DFT results

crystal  space group  theory  result
Ga3AlNAs3  R3m  GFN1-xTB (tight binding)  volume 20.6 Å^3/atom
orthorhombic V2C(010)/tetragonal CuInS2(101)  -  r2SCAN+rVV10  closest atomic contact across the interface 1.90 Å; interfacial dipole energy -1.31 eV
cubic NaCl(100)/orthorhombic ZnCl2(100), coincidence cell 2  -  r2SCAN+rVV10 with HSE06 band edges  band offset VBM(NaCl) − VBM(ZnCl2) -0.196 eV; band offset CBM(NaCl) − CBM(ZnCl2) 0.923 eV
WIrCsO6  Imma  r²SCAN  mean Bader basin volume V_Bader of Cs 34.7 Å^3; mean Bader basin volume V_Bader of Ir 11.1 Å^3; mean Bader basin volume V_Bader of W 8.6 Å^3; mean Bader basin volume V_Bader of O 13.2 Å^3
In3La5Sr  P-62m  r²SCAN  net magnetic moment μ 0.22 Bohr magnetons per atom
GaPt2Ba  P6_3/mmc  r²SCAN  magnitude of e²qQ/h at the Ga site 41.2 MHz; highest ν_NQR(Ga) 20.6 MHz
Ru4Cu3LaO12  Im-3  r²SCAN  absorption cross section per particle volume (C_abs/V) for a small sphere immersed in water, 400 to 700 nm 16 μm²/μm³; absorption cross section per particle volume (C_abs/V) for a small sphere immersed in water, 700 to 1350 nm 14 μm²/μm³
NiCu2PS4  I-4  r²SCAN  formation energy relative to the convex hull 82 meV atom⁻¹; E_coh per atom 3.78 eV per atom; crystallographic density Dx 4.22 g/cm^3